DFT results

tetragonal Nb3Ir4Zn (space group P4/mmm); r²SCAN; density of states at the Fermi level 0.76 per eV per atom
monoclinic Ca3Pt3Al8 (space group C2/m); r²SCAN; density of states at the Fermi level 0.28 per eV per atom
orthorhombic MnNiCu14 (space group Amm2); r²SCAN; density of states at the Fermi level 0.30 per eV per atom
monoclinic La3AgAl3 (space group C2/m); r²SCAN; density of states at the Fermi level 0.63 per eV per atom
tetragonal TiNi5Zn2 (space group I4/mmm); r²SCAN; density of states at the Fermi level 0.65 per eV per atom
trigonal La6Ag2Zn (space group P-3m1); r²SCAN; density of states at the Fermi level 0.95 per eV per atom
tetragonal La2ScPt3Ge4 (space group P-4m2); r²SCAN; density of states at the Fermi level 0.39 per eV per atom
orthorhombic Eu5In2Sb6 (space group Pbam); r²SCAN+rVV10; density of states at the Fermi level 0.24 per eV per atom
orthorhombic ZrTa2C3 (space group Immm); r²SCAN; density of states at the Fermi level 0.27 per eV per atom
orthorhombic Y3ReB7 (space group Cmcm); r²SCAN; density of states at the Fermi level 0.30 per eV per atom
monoclinic ScHf5P6 (space group C2/m); r²SCAN; density of states at the Fermi level 0.37 per eV per atom
cubic YMgZnGa (space group F-43m); r²SCAN; density of states at the Fermi level 0.24 per eV per atom